DFT results

SbSe3Sn [P2_1/m]
functional: r²SCAN+rVV10
bulk modulus: 37 GPa

FeMn3O8 [P6_3mc]
functional: r²SCAN+U
bulk modulus: 138 GPa

GeRu3Si2Ti3 [P-6]
functional: MACE-MPA-0 (machine-learned potential)
remark: doubtful: it relaxed to a cell whose proportions differ from the given one's by over 8%
bulk modulus: 197 GPa

AlVW2O8 [P2/c]
functional: r²SCAN+U
bulk modulus: 230 GPa